Calculated properties

Hf4Ti2Al3N3 (C2/c, #15)
functional: r²SCAN
distance to the convex hull: 34 meV/atom
crystal binding energy relative to isolated atoms: 6.20 eV per atom
total density of states (TDOS) at E_F: 0.37 per eV per atom
band-structure Sommerfeld coefficient γ_band: 10.3 mJ/(mol K²)
density: 8.75 g cm⁻³
formation energy per atom including spin-orbit coupling: -1.199 eV per atom

Gd2W2O7 (I41/a)
functional: r2SCAN+U
constant-volume heat capacity at 50 K: 43 J/(mol K)
constant-volume heat capacity at 100 K: 99 J/(mol K)
constant-volume heat capacity at 200 K: 177 J/(mol K)
constant-volume heat capacity at 298 K: 218 J/(mol K)
constant-volume heat capacity at 600 K: 257 J/(mol K)
constant-volume heat capacity at 1000 K: 267 J/(mol K)

Nd4MgIr (F-43m)
functional: r²SCAN
remark: 4f levels left out
distance to the convex hull: 0.0 meV/atom
total density of states (TDOS) at E_F: 0.73 per eV per atom
band-structure Sommerfeld coefficient γ_band: 10.32 mJ/(mol K²)
density: 7.42 g cm⁻³
formation energy per atom including spin-orbit coupling: -0.411 eV per atom

NaDyS2 (R-3m, #166)
functional: r²SCAN
entropy of lattice vibrations at 50 K: 11.6 J/(mol K)
entropy of lattice vibrations at 100 K: 40.4 J/(mol K)
entropy of lattice vibrations at 200 K: 92.0 J/(mol K)
entropy of lattice vibrations at 298 K: 127.6 J/(mol K)
entropy of lattice vibrations at 600 K: 194.8 J/(mol K)
entropy of lattice vibrations at 1000 K: 245.2 J/(mol K)

Y2Ni3Ge4 (Cmce, #64)
functional: r²SCAN
distance to the convex hull: 103 meV/atom
crystal binding energy relative to isolated atoms: 4.82 eV per atom
total density of states (TDOS) at E_F: 0.51 per eV per atom
band-structure Sommerfeld coefficient γ_band: 10.80 mJ/(mol K²)
density: 7.42 g cm⁻³

hcp Eu (P63/mmc)
functional: r²SCAN
distance to the convex hull: 7 meV/atom
crystal binding energy relative to isolated atoms: 2.17 eV per atom
total density of states (TDOS) at E_F: 1.59 per eV per atom
band-structure Sommerfeld coefficient γ_band: 3.76 mJ/(mol K²)
density: 5.91 g cm⁻³
lab value: Eu (Im-3m): Sommerfeld coefficient = 6 mJ/(mol K²), density = 5.26 g/cm³ (298 K); Eu (bcc, Im-3m): cohesive energy = 1.86 eV per atom

Rh2GeP (P21/c, #14)
functional: r²SCAN
distance to the convex hull: 0.0 meV/atom
crystal binding energy relative to isolated atoms: 5.25 eV per atom
total density of states (TDOS) at E_F: 0.15 per eV per atom
band-structure Sommerfeld coefficient γ_band: 1.40 mJ/(mol K²)
density: 8.90 g cm⁻³

Na2TlCaF8 (Pmmm, #47)
functional: r²SCAN
distance to the convex hull: 57 meV/atom
crystal binding energy relative to isolated atoms: 3.81 eV per atom
total density of states (TDOS) at E_F: 0.34 per eV per atom
band-structure Sommerfeld coefficient γ_band: 9.5 mJ/(mol K²)
density: 4.69 g cm⁻³
formation energy per atom including spin-orbit coupling: -2.685 eV per atom

KPa2S5 (Immm, #71)
functional: r2SCAN+rVV10
distance to the convex hull: 39 meV/atom
crystal binding energy relative to isolated atoms: 5.60 eV per atom
total density of states (TDOS) at E_F: 0.28 per eV per atom
band-structure Sommerfeld coefficient γ_band: 5.36 mJ/(mol K²)
density: 5.54 g cm⁻³
formation energy per atom including spin-orbit coupling: -1.862 eV per atom

LaSn2S4 (Cmcm, #63)
functional: r2SCAN+rVV10
distance to the convex hull: 126 meV/atom
crystal binding energy relative to isolated atoms: 4.49 eV per atom
total density of states (TDOS) at E_F: 0.43 per eV per atom
band-structure Sommerfeld coefficient γ_band: 7.07 mJ/(mol K²)
density: 4.93 g cm⁻³
formation energy per atom including spin-orbit coupling: -1.134 eV per atom

LaY2Co6 (P6/mmm, #191)
functional: r²SCAN
distance to the convex hull: 65 meV/atom
crystal binding energy relative to isolated atoms: 4.56 eV per atom
total density of states (TDOS) at E_F: 0.26 per eV per atom
band-structure Sommerfeld coefficient γ_band: 5.40 mJ/(mol K²)
density: 6.76 g cm⁻³

Pd6AlSn2 (P-62m, #189)
functional: r²SCAN
distance to the convex hull: 4 meV/atom
crystal binding energy relative to isolated atoms: 4.48 eV per atom
total density of states (TDOS) at E_F: 0.33 per eV per atom
band-structure Sommerfeld coefficient γ_band: 7.02 mJ/(mol K²)
density: 10.25 g cm⁻³
formation energy per atom including spin-orbit coupling: -0.617 eV per atom

B20 CoGe (P213, #198), double counting: fixed, bands: r2scan, kelvin: 600
functional: r2SCAN+DMFT at 600 K with a fixed double counting
proportion of states on the magnetic ions at the poorer edge of the DMFT band gap, defined as 0 if the gap is absent or set by a broad band: 0.00 %
electronic heat capacity coefficient by DMFT: 1.6 mJ/(mol K²)

Y2RhBi (P21/m, #11)
functional: r2SCAN+rVV10
distance to the convex hull: 86 meV/atom
crystal binding energy relative to isolated atoms: 5.18 eV per atom
total density of states (TDOS) at E_F: 0.20 per eV per atom
band-structure Sommerfeld coefficient γ_band: 1.84 mJ/(mol K²)
density: 8.08 g cm⁻³
formation energy per atom including spin-orbit coupling: -0.899 eV per atom

TaZn3Ga3 (R-3m, #166)
functional: r²SCAN
distance to the convex hull: 0.0 meV/atom
crystal binding energy relative to isolated atoms: 3.13 eV per atom
total density of states (TDOS) at E_F: 0.19 per eV per atom
band-structure Sommerfeld coefficient γ_band: 3.15 mJ/(mol K²)
density: 8.38 g cm⁻³
formation energy per atom including spin-orbit coupling: -0.147 eV per atom

La3Rh4Ga2 (C2/m, #12)
functional: r²SCAN
distance to the convex hull: 41 meV/atom
crystal binding energy relative to isolated atoms: 5.19 eV per atom
total density of states (TDOS) at E_F: 0.56 per eV per atom
band-structure Sommerfeld coefficient γ_band: 11.88 mJ/(mol K²)
density: 8.46 g cm⁻³